Simulation summary

cerium nickel zinc silicide (Ce2Ni3ZnSi4) [P-4m2] / r²SCAN / magnetic moment per formula unit 0.00 μB
barium ruthenium cobalt oxide (Ba3Ru2CoO9) [P-3m1] / PBE+U (remark: other calculations of this phase find no net moment) / magnetic moment per formula unit 4.00 μB
Be9BO9N [P3m1] / r²SCAN / magnetic moment per formula unit 0.00 μB
cobalt(II) hydrogencyanamide [Pnnm] / r²SCAN / magnetic moment per formula unit 3.00 μB